Calculated properties

Formula  Symmetry  Case  Method  Cutoff frequency for 50% of the phonon heat transport [1/cm]  Cutoff frequency for 90% of the phonon heat transport [1/cm]
AgCr$_{2}$S$_{4}$  No. 227  T = 600 K  r2SCAN meta-GGA  40  145
ZnIn$_{2}$SnO$_{6}$  No. 146  T = 300 K  r2SCAN meta-GGA  57  146